DFT results

With anisotropic Eliashberg theory in r²SCAN, we obtain for Ti3SiO (Cmcm, no. 63) a superconducting transition temperature from anisotropic Eliashberg theory in r2SCAN, including any correction for spin-orbit coupling of 0.0 K.
With anisotropic Eliashberg theory in r²SCAN, we obtain for KCo2P2 (I4/mmm, no. 139) a superconducting transition temperature from anisotropic Eliashberg theory in r2SCAN, including any correction for spin-orbit coupling of 0.0 K.
Calculations on Ca3Pd4Ge4 (Immm, no. 71) with anisotropic Eliashberg theory in r²SCAN yield a superconducting transition temperature from anisotropic Eliashberg theory in r2SCAN, including any correction for spin-orbit coupling of 0.6 K.
With anisotropic Eliashberg theory in r²SCAN, we obtain for Ba4O3 (R-3m, no. 166) a superconducting transition temperature from anisotropic Eliashberg theory in r2SCAN, including any correction for spin-orbit coupling of 0.1 K.